DFT results

cubic SrCu4Ag (F-43m, #216) by DFT-r2SCAN → ε2^inter(0.5 eV) 57, ε2^inter(0.75 eV) 42, ε2^inter(1 eV) 35, ε2^inter(1.25 eV) 35, ε2^inter(1.5 eV) 18, ε2^inter(2 eV) 11
YSc2SnN (P4/mmm) by DFT-r2SCAN → ε2^inter(0.5 eV) 1.3, ε2^inter(0.75 eV) 10, ε2^inter(1 eV) 24, ε2^inter(1.25 eV) 25, ε2^inter(1.5 eV) 20, ε2^inter(2 eV) 7.8
monoclinic Au4AlSn (C2/m, #12) by DFT-r2SCAN → ε2^inter(3 eV) 11, ε2^inter(5 eV) 4.6
orthorhombic BaMgPtGa2 (Imm2, #44) by DFT-r2SCAN → ε2^inter(3 eV) 9.8, ε2^inter(5 eV) 5.4
monoclinic indium(I) selenide (C2/m, #12) by r2SCAN+rVV10 → ε2^inter(3 eV) 20, ε2^inter(5 eV) 4.6
hexagonal CaAs (P63/mmc, #194) by r2SCAN+rVV10 → ε2^inter(0.5 eV) 0.00, ε2^inter(0.75 eV) 0.00, ε2^inter(1 eV) 0.00, ε2^inter(1.25 eV) 0.04, ε2^inter(1.5 eV) 0.08, ε2^inter(2 eV) 0.26
MgPtSi (Pnma) by DFT-r2SCAN → ε2^inter(0.5 eV) 57, ε2^inter(0.75 eV) 42, ε2^inter(1 eV) 44, ε2^inter(1.25 eV) 34, ε2^inter(1.5 eV) 25, ε2^inter(2 eV) 15
cubic Au2PdSn (F-43m, #216) by DFT-r2SCAN → ε2^inter(0.5 eV) 74, ε2^inter(0.75 eV) 31, ε2^inter(1 eV) 20, ε2^inter(1.25 eV) 15, ε2^inter(1.5 eV) 7.2, ε2^inter(2 eV) 14
orthorhombic Ba2PdPtBi4 (Amm2, #38) by r2SCAN+rVV10 → ε2^inter(0.5 eV) 50, ε2^inter(0.75 eV) 37, ε2^inter(1 eV) 23, ε2^inter(1.25 eV) 19, ε2^inter(1.5 eV) 17, ε2^inter(2 eV) 12
tetragonal Ca2Pt3Al4Si (P-4m2, #115) by DFT-r2SCAN → ε2^inter(3 eV) 6.1, ε2^inter(5 eV) 6.6
triclinic WMo2 (P-1, #2) by DFT-r2SCAN → ε2^inter(3 eV) 24, ε2^inter(5 eV) 26
orthorhombic La2PtCu5 (Cmcm, #63) by DFT-r2SCAN → ε2^inter(0.5 eV) 92, ε2^inter(0.75 eV) 57, ε2^inter(1 eV) 42, ε2^inter(1.25 eV) 30, ε2^inter(1.5 eV) 20, ε2^inter(2 eV) 13
monoclinic Ca3Pd4In7 (C2/m, #12) by DFT-r2SCAN → ε2^inter(0.5 eV) 86, ε2^inter(0.75 eV) 72, ε2^inter(1 eV) 47, ε2^inter(1.25 eV) 34, ε2^inter(1.5 eV) 28, ε2^inter(2 eV) 16
hexagonal BaPtZn (P63/mmc, #194) by DFT-r2SCAN → ε2^inter(0.5 eV) 20, ε2^inter(0.75 eV) 28, ε2^inter(1 eV) 24, ε2^inter(1.25 eV) 16, ε2^inter(1.5 eV) 18, ε2^inter(2 eV) 13
orthorhombic Pd3Sn2Sb (Cmcm, #63) by DFT-r2SCAN → ε2^inter(3 eV) 8.4, ε2^inter(5 eV) 6.5
hexagonal ZrIrSn (P-62m, #189) by DFT-r2SCAN → ε2^inter(3 eV) 20, ε2^inter(5 eV) 11
La6CoRuSn2 (I4/mmm) by DFT-r2SCAN → ε2^inter(3 eV) 16, ε2^inter(5 eV) 7.1
tetragonal Pd12Zn3As (P4/mmm, #123) by DFT-r2SCAN → ε2^inter(3 eV) 12, ε2^inter(5 eV) 5.8
hexagonal Nb5Si4 (P63/mcm, #193) by DFT-r2SCAN → ε2^inter(0.5 eV) 82, ε2^inter(0.75 eV) 57, ε2^inter(1 eV) 40, ε2^inter(1.25 eV) 40, ε2^inter(1.5 eV) 30, ε2^inter(2 eV) 19
tetragonal Ti8Nb (I4/mmm, #139) by DFT-r2SCAN → ε2^inter(3 eV) 17, ε2^inter(5 eV) 5.7
orthorhombic La5In2Si (Pbam, #55) by DFT-r2SCAN → ε2^inter(3 eV) 12, ε2^inter(5 eV) 5.7
rhombohedral Ca2Pt3Ge (R-3m, #166) by DFT-r2SCAN → ε2^inter(3 eV) 7.8, ε2^inter(5 eV) 5.3
hexagonal CaZrAu2Ga2 (P-6m2, #187) by DFT-r2SCAN → ε2^inter(0.5 eV) 16, ε2^inter(0.75 eV) 5.5, ε2^inter(1 eV) 15, ε2^inter(1.25 eV) 21, ε2^inter(1.5 eV) 21, ε2^inter(2 eV) 19
InTiSe2 (P-6m2) by DFT-r2SCAN → ε2^inter(3 eV) 6.5, ε2^inter(5 eV) 10